{"compound": "ordered GaTe0.5Se0.5", "space_group": "R3m", "method": "r²SCAN", "unit cell volume (hexagonal axes) [Å³]": 343.8, "number of atoms in the cell": 12}
{"compound": "cubic perovskite CsHgF3", "space_group": "Pm-3m", "method": "HSE", "unit cell volume [Å³]": 98.15, "number of atoms in the cell": 5}
{"compound": "TiNb2Si6", "space_group": "C222", "method": "PET-MAD-S 1.6 (machine-learned potential)", "unit cell volume (Z = 2) [Å³]": 257.0}
{"compound": "BaMg2Ge2", "space_group": "P4/nmm", "method": "r²SCAN", "unit cell volume [Å³]": 247.7, "number of atoms in the cell": 10}
{"compound": "Sr2IrH5", "space_group": "I4mm", "method": "r²SCAN", "unit cell volume (16 atoms) [Å³]": 222.2}
{"compound": "Ba3As6N8O6", "space_group": "P-3", "method": "r²SCAN", "unit cell volume [Å³]": 342.6, "number of atoms in the cell": 23}
{"compound": "niobium carbide", "space_group": "P63/mmc", "method": "r²SCAN", "unit cell volume [Å³]": 89.68, "number of atoms in the cell": 8, "volume per atom [Å³]": 11.21}
{"compound": "samarium", "space_group": "P63/mmc", "method": "GGA-PBE", "unit cell volume [Å³]": 77.23, "number of atoms in the cell": 2}
{"compound": "Cu3Sn", "space_group": "P63/mmc", "method": "GGA-PBEsol", "unit cell volume [Å³]": 110.7, "number of atoms in the cell": 8, "volume per atom [Å³]": 13.83}
{"compound": "ordered AuInTe0.75Se1.25", "space_group": "P1", "method": "HSE", "unit cell volume (16 atoms) [Å³]": 510.0}
{"compound": "AlB2-type chromium diboride", "method": "HSEsol", "remark": "doubtful", "unit cell volume [Å³]": 23.23, "number of formula units Z": 1}
{"compound": "Li2TaPO6", "space_group": "P4/m", "method": "PET-OMat-S (machine-learned potential)", "unit cell volume (10 atoms) [Å³]": 96.95}
{"compound": "Ca3Pd7B2", "space_group": "R-3m", "method": "r²SCAN", "unit cell volume (hexagonal axes, 36 atoms) [Å³]": 596.2}
{"compound": "lutetium monoxide", "space_group": "Fm-3m", "method": "HSE", "unit cell volume (8 atoms) [Å³]": 103.8}
{"compound": "La2ScLuO6", "space_group": "P3m1", "method": "GGA-PBE", "unit cell volume [Å³]": 145.3, "number of formula units Z": 1}
{"compound": "BaCu2Sb2", "space_group": "P4/nmm", "method": "GGA-PBEsol", "unit cell volume [Å³]": 226.9, "number of formula units Z": 2}